ScTaN₂ (No. 160) was studied in DFT (r2SCAN), where its CIE 1976 lightness equals 80, its CIE a* equals -7, its CIE b* equals 9 and its chroma (C*ab) equals 11.
BiZrS₂ (No. 166) was studied in DFT (r2SCAN), where its CIE 1976 lightness equals 64, its CIE a* equals 7, its CIE b* equals -9 and its chroma (C*ab) equals 12.
Within DFT (r2SCAN), HfRh₂Ag (No. 123) is found to have a CIE 1976 lightness of 79, a CIE a* of -1, a CIE b* of -4 and a chroma (C*ab) of 4.
Ru₂AgZn₉ (No. 123) was studied in DFT (r2SCAN), where its CIE 1976 lightness equals 80, its CIE a* equals 1, its CIE b* equals 8 and its chroma (C*ab) equals 8.